First-principles data

TM gives tetragonal ScPtCo2 (space group P4/mmm, tetragonal) (↑↑↓↓ spin order) a total magnetic moment per atom of 0.0 μB/atom. r2SCAN and HSE06 gives monoclinic ZnMnAl4Se8 (space group C2, monoclinic) an εs of 8. DFT-r2SCAN gives orthorhombic InAlN2 (space group Pmc21, orthorhombic) (calculated at 300 K) a lattice thermal conductivity κL of 75 W/m-K, a lattice contribution to thermal conductivity in the isotopically pure limit of 76 W/m-K, a lattice thermal conductivity of a polycrystal with 100 nm grains of 22 W/m-K, a phononic thermal diffusivity of 33 mm²/s, a ρc_v of 2.25 MJ/(m³ K) and a heat-capacity-weighted anharmonic linewidth (% of frequency) of 0.38. r2SCAN+SOC gives hexagonal Dy2NiAs2 (space group P63/mmc, hexagonal) (remark: The undoped crystal's own electrons and holes change the coefficient by 10 μV/K or more up to 10²¹ per cm³ at 300 K, up to 10²¹ at 600 K and up to 10²¹ at 900 K, and the second set's often at heavier doping and lower temperature too. Those values, of which some even have their sign reversed, hang on the overlap, and on giving electrons and holes the same relaxation time. r2SCAN can close a real gap. In the DFT code and without spin-orbit coupling, HSE06 gives these bands no gap) an intrinsic σ/τ along the a axis at 300 K of 100 ×10¹⁸ per Ω m s, an intrinsic σ/τ along the a axis at 600 K of 110 ×10¹⁸ per Ω m s, an intrinsic σ/τ along the a axis at 900 K of 120 ×10¹⁸ per Ω m s, an intrinsic σ/τ along c at 300 K of 56 ×10¹⁸ per Ω m s, an intrinsic σ/τ along c at 600 K of 54 ×10¹⁸ per Ω m s and an intrinsic σ/τ along c at 900 K of 52 ×10¹⁸ per Ω m s. DFT-r2SCAN predicts that monoclinic Na2ScCrS4 (space group P2/m, monoclinic) has an electron band mass of 1.20 m_0. r2SCAN+U shifted to the HSE06 gap predicts that orthorhombic CdCoSnO4 (space group Imma, orthorhombic) has a calculated E_onset − Eg of 1.23 eV, an optical absorption edge at 10 μm⁻¹ (direct transitions only) of 3.80 eV, a coefficient of direct absorption for 589 nm light of 0.051 per μm and a theoretical maximum power conversion efficiency of a 0.5 μm thick solar cell from direct absorption of 5.7 %. DFT-r2SCAN predicts that monoclinic Ac2MgSnS6 (space group P21/c, monoclinic) has a S 3p electron count per atom (filled states) of 4.8 and a centre of gravity of the occupied S 3p states with respect to the top of the valence band of -1.70 eV. DFT-HSE06 predicts that monoclinic MgNbVO6 (space group Cm, monoclinic) has a volume of 12 Å^3/atom.